When PrAlH₆ (space group R3̄m) is calculated with PBEsol+D3 (remark: other calculations of this phase find no net moment), the total magnetic moment is 2.0 μB/formula unit.
We ran r2SCAN on VSn (space group P6/mmm) and found that its net moment is 0.43 μB/formula unit.
When BaLaScZrO₆ (space group C2/m) is calculated with r2SCAN, the net magnetic moment is 0.00 μB/formula unit.
We ran r²SCAN+rVV10 on EuLuCuTe₃ (space group Cmcm) and found that its magnetic moment per formula unit is 7.00 μB.
When MnPt3Ni12 (space group P4/mmm) is calculated with r2SCAN (remark: another spin order may be lower), the magnetic moment per formula unit is 14.38 μB.
We ran r2SCAN on HfFe₄Zn (space group F4̄3m) and found that its magnetic moment is 8.59 μB per formula unit.
We ran r2SCAN on Y₂Mn₂O₃S₂ (space group I4/mmm) and found that its total spin moment is 0.00 μB/formula unit.
We ran r²SCAN+rVV10 on CdZnCl4 (space group C2/m) and found that its total magnetic moment per formula unit is 0.00 μB.
We ran r²SCAN+rVV10 on Ni₂MoSe₅ (space group P3̄m1) and found that its net magnetic moment is 0.00 μB per formula unit.
When CsTaS₃ (space group Cmc2₁) is calculated with r²SCAN+rVV10, the magnetic moment is 0.00 μB/formula unit.
When PuSe (space group R-3m) is calculated with r2SCAN, the total magnetic moment is 0.00 μB per formula unit.
When La3NpO8 (space group C2/c) is calculated with r2SCAN, the magnetic moment per formula unit is 0.00 μB.
We ran r²SCAN+rVV10 on MgZnS2 (space group P21/c) and found that its total spin moment is 0.00 μB/formula unit.
We ran r2SCAN on Cs₂NaMnH₆ (space group P3̄m1) (remark: another spin order may be lower) and found that its net magnetic moment is 2.0 μB per formula unit.
When NiAs-type NiTe (space group P63/mmc) is calculated with r2SCAN (remark: the magnetic order is undecided), the net magnetic moment is 0.00 μB per formula unit.
When RhOF (space group P6₃mc) is calculated with optB86b-vdW, the magnetic moment per formula unit is 0.00 μB.
When Pb5O4 (space group C2/m) is calculated with r²SCAN+rVV10, the magnetic moment is 0.00 μB per formula unit.
When BiNbO₄ (space group C2/c) is calculated with r²SCAN+D4, the magnetic moment is 0.00 μB per formula unit.
When EuZn₂As₂ (space group P3̄m1) is calculated with r2SCAN, the magnetic moment per formula unit is 6.99 μB.
We ran r²SCAN+U on Ti₃O₃N₂ (space group Cmcm) and found that its total magnetic moment is 0.00 μB per formula unit.
We ran HSE06 on Ta₄NbFe (space group C2/m) (remark: another spin order may be lower) and found that its magnetic moment is 0.98 μB/formula unit.
When YHf₂Co₃ (space group P4/mmm) is calculated with LDA (remark: doubtful), the total magnetic moment is 0.00 μB per formula unit.
When RuRhCo₂ (space group C2/m) is calculated with PBE (remark: another spin order may be lower), the magnetic moment is 2.99 μB per formula unit.
When InHf₂Te₄ (space group R3m) is calculated with r²SCAN+rVV10, the total magnetic moment is 0.20 μB per formula unit.
We ran r2SCAN on HfSnN₂ (space group P2₁/m) and found that its magnetic moment per formula unit is 0.00 μB.
When zircon-type EuVO₄ is calculated with optB88-vdW, the magnetic moment is 6.0 μB per formula unit.
We ran r²SCAN+rVV10 on Ba₂Bi₂O₂S₃ (space group C2/m) and found that its magnetic moment per formula unit is 0.00 μB.
When Ca₂Ge₃ (space group P4/mbm) is calculated with r2SCAN, the total spin moment is 0.00 μB per formula unit.
When V₂AgPd₅ (space group I4/mmm) is calculated with LDA (remark: not the ground state), the magnetic moment per formula unit is 3.39 μB.
When VCu₃ (space group P6₃/mmc) is calculated with LDA (VWN) (remark: not the ground state), the total magnetic moment per formula unit is 1.56 μB.
We ran r2SCAN on CeLuSe₂ (space group R3̄m) and found that its net moment is 0.00 μB/formula unit.
We ran r2SCAN on LiInGe₂O₆ (space group C2/c) and found that its magnetic moment is 0.00 μB/formula unit.